Calculated properties

We ran r2SCAN+rVV10 on rhombohedral C8H2Mn2O6 in R-3, #148 and found that its H NQCC (absolute value) is 0.198 MHz and its highest ν_NQR(H) is 0.151 MHz.
When monoclinic ordered NbGa0.5Al0.5 in P21/m, #11 is calculated with r²SCAN, the Al NQCC (absolute value) is 2.24 MHz and the highest ν_NQR(Al) is 0.639 MHz.
When tetragonal MgZr2Cu in P4mm, #99 is calculated with r²SCAN, the Cu NQCC (absolute value) is 6.50 MHz and the highest ν_NQR(Cu) is 3.25 MHz.
When orthorhombic K2AuBi in Cmcm, #63 is calculated with r2SCAN+rVV10, the Bi NQCC (absolute value) is 379 MHz and the highest ν_NQR(Bi) is 62.8 MHz.
We ran r2SCAN+U+rVV10 on CuMn2Br6 in Ibam and found that its Mn NQCC (absolute value) is 16.9 MHz and its highest ν_NQR(Mn) is 4.92 MHz.
We ran r²SCAN on ThMn2Ge2 in I4/mmm and found that its Mn NQCC (absolute value) is 9.52 MHz, its highest ν_NQR(Mn) is 2.86 MHz, its zz component of the Ge electric-field-gradient tensor in its principal axis system is 10.4 ×10²¹ V/m², its EFG asymmetry parameter η at the Ge site is 0.00, its Ge NQCC (absolute value) is 49.2 MHz and its highest ν_NQR(Ge) is 8.21 MHz.
When C11H13NO3S in P-1 is calculated with r2SCAN+rVV10, the S NQCC (absolute value) is 32.3 MHz and the highest ν_NQR(S) is 18.1 MHz.
When triclinic C16H12N2O2 in P-1, #2 is calculated with r2SCAN+rVV10, the N NQCC (absolute value) is 2.84 MHz and the highest ν_NQR(N) is 2.26 MHz.
We ran r²SCAN on orthorhombic ZrTiSb in Pnma, #62 and found that its Ti NQCC (absolute value) is 12.9 MHz, its highest ν_NQR(Ti) is 2.72 MHz, its zz component of the Sb electric-field-gradient tensor in its principal axis system is 3.98 ×10²¹ V/m², its EFG asymmetry parameter η at the Sb site is 0.13, its Sb NQCC (absolute value) is 52.3 MHz and its highest ν_NQR(Sb) is 15.6 MHz.
When BaSr2Al2As4 in C2/m is calculated with r2SCAN+rVV10, the Sr NQCC (absolute value) is 35.9 MHz, the highest ν_NQR(Sr) is 5.92 MHz, the zz component of the Al electric-field-gradient tensor in its principal axis system is -1.52 ×10²¹ V/m², the EFG asymmetry parameter η at the Al site is 0.14, the Al NQCC (absolute value) is 5.41 MHz and the highest ν_NQR(Al) is 1.62 MHz.
We ran r2SCAN+rVV10 on monoclinic C13H24N2O in P2/c, #13 and found that its N NQCC (absolute value) is 4.63 MHz and its highest ν_NQR(N) is 3.75 MHz.
We ran r²SCAN on cubic La3Ir3Sb4 in I-43d, #220 and found that its Sb NQCC (absolute value) is 107 MHz and its highest ν_NQR(Sb) is 32.1 MHz.
When hexagonal Pt2InSb in P-6m2, #187 is calculated with r²SCAN, the Sb NQCC (absolute value) is 23.3 MHz and the highest ν_NQR(Sb) is 6.99 MHz.
When orthorhombic Y3ScSb2 in Immm, #71 is calculated with r2SCAN+rVV10, the Sb NQCC (absolute value) is 23.8 MHz and the highest ν_NQR(Sb) is 7.00 MHz.
When tetragonal SrNiPdGa2 in I-4m2, #119 is calculated with r²SCAN, the Ni NQCC (absolute value) is 5.10 MHz, the highest ν_NQR(Ni) is 2.55 MHz, the zz component of the Pd electric-field-gradient tensor in its principal axis system is 5.07 ×10²¹ V/m², the EFG asymmetry parameter η at the Pd site is 0.00, the Pd NQCC (absolute value) is 81.0 MHz and the highest ν_NQR(Pd) is 24.3 MHz.
We ran r2SCAN+rVV10 on monoclinic K3LaSc2Te6 in C2/m, #12 and found that its Sc NQCC (absolute value) is 0.607 MHz and its highest ν_NQR(Sc) is 0.122 MHz.
When orthorhombic Ge2ON2 in Cmc21, #36 is calculated with r²SCAN, the O NQCC (absolute value) is 7.49 MHz, the highest ν_NQR(O) is 2.19 MHz, the zz component of the N electric-field-gradient tensor in its principal axis system is -7.83 ×10²¹ V/m², the EFG asymmetry parameter η at the N site is 0.05, the N NQCC (absolute value) is 3.87 MHz and the highest ν_NQR(N) is 2.95 MHz.
We ran r2SCAN+rVV10 on orthorhombic Rb5AsS4Cl2 in Amm2, #38 and found that its Cl NQCC (absolute value) is 3.56 MHz and its highest ν_NQR(Cl) is 1.81 MHz.
When monoclinic CsRb2InCl6 in P21/c, #14 is calculated with r2SCAN+rVV10, the Rb NQCC (absolute value) is 9.97 MHz, the highest ν_NQR(Rb) is 5.19 MHz, the zz component of the In electric-field-gradient tensor in its principal axis system is 2.10 ×10²¹ V/m², the EFG asymmetry parameter η at the In site is 0.92, the In NQCC (absolute value) is 39.2 MHz and the highest ν_NQR(In) is 6.07 MHz.
We ran r²SCAN on orthorhombic La2Ir2Ga in Immm, #71 and found that its Ga NQCC (absolute value) is 44.3 MHz and its highest ν_NQR(Ga) is 22.6 MHz.
We ran r²SCAN on triclinic K2Ni2USe4 in P-1, #2 and found that its Ni NQCC (absolute value) is 21.0 MHz and its highest ν_NQR(Ni) is 11.1 MHz.
We ran r²SCAN on tetragonal Na4IrO4 in I4/m, #87 and found that its O NQCC (absolute value) is 4.61 MHz and its highest ν_NQR(O) is 1.36 MHz.
When tetragonal ScTiPt2Cu2Al2 in P-4m2, #115 is calculated with r²SCAN, the Ti NQCC (absolute value) is 2.82 MHz, the highest ν_NQR(Ti) is 0.605 MHz, the EFG asymmetry parameter η at the Cu site is 0.99, the Cu NQCC (absolute value) is 2.89 MHz and the highest ν_NQR(Cu) is 1.67 MHz.
When orthorhombic RbCuCdSe2 in Cmme, #67 is calculated with r2SCAN+rVV10, the Cu NQCC (absolute value) is 52.1 MHz, the highest ν_NQR(Cu) is 26.6 MHz, the zz component of the Cd electric-field-gradient tensor in its principal axis system is 2.95 ×10²¹ V/m², the EFG asymmetry parameter η at the Cd site is 0.75, the zz component of the Se electric-field-gradient tensor in its principal axis system is 7.02 ×10²¹ V/m² and the EFG asymmetry parameter η at the Se site is 0.09.